Simulation summary

Q: What does PET-OMAD-S (machine-learned potential) give for In4PBiSb2 [R3m, #160]?
A: The cell volume V (hexagonal axes, Z = 3) is 789.6 Å³.

Task: estimate the DFT-PBEsol result for Pb2Sn2Te3S [P4/mmm, #123].
Answer: unit cell volume 244.9 Å³, number of formula units Z 1 and volume per atom 30.62 Å³

Task: estimate the r²SCAN+D3(BJ) result for YSeF [P-6m2, #187].
Answer: cell volume (Z = 1) 54.11 Å³

Q: What does r²SCAN+rVV10 give for CsInBr3 [I4/m, #87]?
A: The cell volume (20 atoms) is 738.4 Å³ and the volume per atom is 36.92 Å³.

Q: What does DFT (LDA) give for Ga3AlAs3Bi [R3m, #160]?
A: The unit cell volume (hexagonal axes, 24 atoms) is 581.3 Å³ and the volume per atom is 24.22 Å³.

Task: estimate the DFT-r2SCAN result for NiSn4 [P3121].
Answer: unit cell volume 343.6 Å³ and number of atoms in the cell 15

Q: What does DFT-r2SCAN give for Hf6Ga2N [P-3m1, #164]?
A: The unit-cell volume is 162.6 Å³ and the number of atoms in the cell is 9.

Task: estimate the DFT-r2SCAN result for Pd8Cu2In [C2/m, #12].
Answer: unit-cell volume (Z = 2) 324.1 Å³

Task: estimate the DFT-r2SCAN result for SrCa3Ir2Rh6 [R3m, #160].
Answer: cell volume (hexagonal axes) 650.4 Å³ and number of formula units Z 3

Task: estimate the PET-MAD-S 1.6 (machine-learned potential) result for K2PdBr4 [P4/mmm, #123].
Answer: conventional cell volume (7 atoms) 237.6 Å³

Q: What does DFT-r2SCAN give for HgMnTeO6 [P312, #149]?
A: The conventional cell volume (Z = 1) is 110.7 Å³.

Q: What does DFT-HSE06 give for V3Al [Cmcm, #63]?
A: The unit cell volume is 216.5 Å³, the number of atoms in the cell is 16 and the volume per atom is 13.53 Å³.

Q: What does DFT-PBEsol give for Ti4S7O [P1, #1]?
A: The unit cell volume (12 atoms) is 226.8 Å³.

Q: What does r²SCAN+rVV10 give for TbBiCl6 [Amm2]?
A: The volume of the unit cell (16 atoms) is 389.1 Å³.

Task: estimate the DFT-r2SCAN result for Sc2Au2Zn [P4/mbm, #127].
Answer: unit cell volume (10 atoms) 194.1 Å³

Q: What does DFT-PBEsol give for SnGeSi4O12 [C2, #5]?
A: The volume of the conventional unit cell is 489.7 Å³ and the number of atoms in the cell is 36.